Pd₂CuAg₂ (space group No. 15) by DFT (r2SCAN) => L* 81, color coordinate a* 0.00, b* 3, colour coordinate C* (CIELAB) 3
MgYNO (space group No. 26) by MACE-MPA-0 (machine-learned potential) => lowest q = 0 optical phonon frequency ν_opt (minus sign if imaginary) 89.42 cm⁻¹
ordered VW₁.₅Mo₀.₅ (space group No. 12) by DFT (r2SCAN) => DOS at E_F 0.48 per eV per atom
Li₂HfF₆ (space group No. 162), external pressure of 6 GPa by DFT-PBEsol => ε(0) 8.5
Ca₂HgOsO₆ (space group No. 146) by DFT (r2SCAN) => Os-site μ_spin magnitude (incl. SOC) 0.66 μ_B
As2O2Te (space group I4/mmm) by r2SCAN+D3(BJ)-ATM => mean atomic volume 15.6 A^3/atom
Ca₃CuRhO₆ (space group No. 15) by DFT (r2SCAN) => NN Cu–O separation 1.95 angstrom, NN Rh–O separation 1.98 angstrom, NN Ca–O separation 2.33 angstrom
Ba₂SrSb₂ (space group No. 14) by r2SCAN+rVV10 => n(Ba 5p) per atom summed over filled states 6.0, VBM-referenced center of mass of the occupied Ba 5p partial DOS -13.40 eV, n(Sb 5s) per atom summed over filled states 1.8, VBM-referenced center of mass of the occupied Sb 5s partial DOS -7.59 eV, n(Sb 5p) per atom summed over filled states 5.0, VBM-referenced center of mass of the occupied Sb 5p partial DOS -0.74 eV
MnSn3(PO4)4 (space group Pm) by r2SCAN+U => density of states effective mass for electrons 1.1 m₀, effective DOS N_c (T = 300 K) 2.7e+19 per cm³, E(next same-spin CB) − E(lowest CB) 0.81 eV, effective mass (holes) 1.9 m₀, m_dh* 3.4 m₀, VB effective density of states at 300 K 1.6e+20 per cm³
HfVPtS6 (space group P3m1), on the lattice of HfNbPtS6 by r2SCAN+rVV10 => average DOS within approximately ±0.2 eV of the Fermi level 0.266 states/eV per atom, spin polarization around the Fermi energy 80.62 %, max. atomic spin moment m_s 1.312 μ_B
Nb₃Sb (space group No. 223), (100) surface, terminated by half a plane of Nb over Nb₂Sb by DFT (r2SCAN) => shift of the outer Nb atoms toward the vacuum, relative to the slab midplane -0.22 angstrom
CaCu₄Ag₈ (space group No. 139) by DFT (r2SCAN) => bulk elastic modulus 101 GPa
K₂Ca₂SbAs (space group No. 99) by DFT-PBEsol => lowest q = 0 optical phonon frequency ν_opt (minus sign if imaginary) 46.50 cm⁻¹, direction-averaged optical dielectric constant 6.121, directionally averaged long-wavelength refractive index 2.474
(NH4)2Mn3(P2O7)2·2H2O (space group P21/c) by r2SCAN+U+rVV10 => principal component of the electric field gradient at the nitrogen site -1.25 ×10²¹ V/m², N-site field-gradient asymmetry parameter 0.98, magnitude of the N quadrupole coupling constant 0.617 MHz, highest zero-field quadrupole resonance frequency of the N nuclei 0.614 MHz
V₂RuIr (space group No. 63), 193Ir Mössbauer spectroscopy by DFT (r2SCAN) => isomeric shift of iridium referred to Ir metal 1.52 mm/s
PdTeO₃ (space group No. 11) by r2SCAN+rVV10 => NN Te–O separation 1.89 angstrom, NN Pd–O separation 2.02 angstrom
Ca₅As₄P₄ (space group No. 12) by DFT (r2SCAN) => average phonon frequency of the Ca atoms 168 cm⁻¹, average phonon frequency of the As atoms 150 cm⁻¹, average phonon frequency of the P atoms 285 cm⁻¹
Cmcm CaTi2O4(001) on R-3m RbErO2(0001) by r2SCAN+rVV10 with HSE06 band edges (remark: this method failed a lab check: a barrier's change between two metals on one substrate; 4f levels left out) => Φ_Bn 4.40 eV, Φ_Bp 0.69 eV
Ca₃Ta₅O₁₅ (space group No. 127) by DFT (r2SCAN) => magnetic moment 0.00 μB per atom
amorphous Ti49Nb30Si14W7 oxide by DFT (r2SCAN) (remark: a learned potential made the glass) => ε_s 19.691
Mg14GaSn (space group P4/mmm) by DFT (r2SCAN) => principal component of the electric field gradient at the gallium site 2.15 ×10²¹ V/m², Ga-site field-gradient asymmetry parameter 0.00, magnitude of the Ga quadrupole coupling constant 8.87 MHz, highest zero-field quadrupole resonance frequency of the Ga nuclei 4.44 MHz, principal component of the electric field gradient at the tin site 4.61 ×10²¹ V/m², Sn-site field-gradient asymmetry parameter 0.00
Rh₅CuAl₄ (space group No. 123) by DFT (r2SCAN) => mean atoms-in-molecules (AIM) basin volume for Rh 20.1 Å3, mean atoms-in-molecules (AIM) basin volume for Cu 10.7 Å3, mean atoms-in-molecules (AIM) basin volume for Al 4.9 Å3
Sr₃LaMn₄O₁₂ (space group No. 111) by r2SCAN+U => formation energy from the elements -2.67 eV/atom
BaSr₂O₃ (space group No. 164), N substitutional on O (N_O), 2d (1/3, 2/3, z) with z = 0.82 by hybrid DFT (HSE06) (remark: further charges may be stable) => E(-1/0) - E_VBM 2.52 eV, E_CBM - E(-1/0) 1.64 eV